First-principles data

hexagonal Ba3C [P6_3/mcm]
functional: r2SCAN+D3
unit cell volume (8 atoms): 374.1 Å³

cubic praseodymium hexaboride (PrB6) [Pm-3m]
functional: MS2
conventional cell volume: 70.00 Å³
number of atoms in the cell: 7

tetragonal HgBiO2 [P4mm]
functional: PBE+D3(BJ)
cell volume (Z = 1): 71.74 Å³
volume per atom: 17.94 Å³

monoclinic Ga3AlN2Sb2 [Pm]
functional: PET-OMat-S (machine-learned potential)
cell volume V: 154.6 Å³
number of formula units Z: 1

monoclinic Tl2MnTi2S6 [C2/m]
functional: DFT (r2SCAN)
conventional cell volume: 499.2 Å³
number of formula units Z: 2

tetragonal Pt2Ni3Al5 [P4/mmm]
functional: DFT (r2SCAN)
unit cell volume: 128.1 Å³
number of formula units Z: 1

monoclinic CdSn5S6 [C2/m]
functional: SevenNet-l3i5 (machine-learned potential)
volume of the unit cell (Z = 2): 586.5 Å³
volume per atom: 24.44 Å³

wurtzite H4NF
functional: DFT-PBEsol
unit cell volume (Z = 2): 119.8 Å³

monoclinic In2Al3GaP4Sb2 [Cm]
functional: hybrid DFT (HSE06)
unit cell volume (24 atoms): 596.5 Å³

triclinic Ba3P14 [P-1]
functional: r2SCAN+rVV10
unit cell volume: 440.6 Å³
number of atoms in the cell: 17

hexagonal Zr4GeC2S [P-6m2]
functional: PET-OMAD-S (machine-learned potential)
unit cell volume (8 atoms): 124.7 Å³

Nb7MoC4 [P3m1]
functional: SG4
volume of the conventional unit cell (12 atoms): 162.9 Å³

cubic Mn3ScAl4O12 [Im-3]
functional: r2SCAN+U
volume of the unit cell (Z = 2): 362.4 Å³

IrNiCuAl [P4mm]
functional: DFT-PBEsol
unit-cell volume (4 atoms): 49.00 Å³
volume per atom: 12.25 Å³

orthorhombic GeTiO3 [Amm2]
functional: PBE+U
unit-cell volume (Z = 2): 126.0 Å³

orthorhombic Mo3B4 [Immm]
functional: DFT-PBEsol
unit cell volume (Z = 2): 132.8 Å³

triclinic Ag16Mg7SnGe8Se32 [P1]
functional: HSEsol
cell volume V: 1612 Å³
number of atoms in the cell: 64

Hf4MoGe3 [I4/mcm]
functional: DFT (r2SCAN)
cell volume: 572.2 Å³
number of atoms in the cell: 32

tetragonal Ir2AgAuSn8 [I4/mmm]
functional: hybrid DFT (HSE06)
volume of the conventional unit cell: 555.2 Å³
number of formula units Z: 2

orthorhombic indium(II) sulfide
functional: PET-MAD-S 1.6 (machine-learned potential)
conventional cell volume (Z = 4): 197.7 Å³
volume per atom: 24.71 Å³

orthorhombic ScNbB3 [Cmcm]
functional: DFT (r2SCAN)
conventional cell volume: 210.4 Å³
number of formula units Z: 4

cubic Ga4SbP3 [P-43m]
functional: DFT-PBEsol
conventional cell volume: 176.2 Å³
number of atoms in the cell: 8

HgCo(SeCN)4 [I-4]
functional: DFT (r2SCAN)
unit-cell volume: 619.1 Å³
number of formula units Z: 2
volume per atom: 22.11 Å³

orthorhombic Mg2HgZnO4 [Imm2]
functional: DFT-PBE
unit-cell volume: 378.4 Å³
number of formula units Z: 4